With r²SCAN, we obtain for hexagonal BaAg$_{3}$Ga$_{2}$ (P6/mmm, No. 191) an energy of formation of -0.21 eV/atom. Calculations on orthorhombic disilicon dinitride oxide (Cmc2$_{1}$, No. 36) with r²SCAN+rVV10 yield an energy of formation of -1.87 eV/atom. Measurements on it find a formation enthalpy of -887.5 kJ/mol, or -1.84 eV/atom (sinoite, 298.15 K).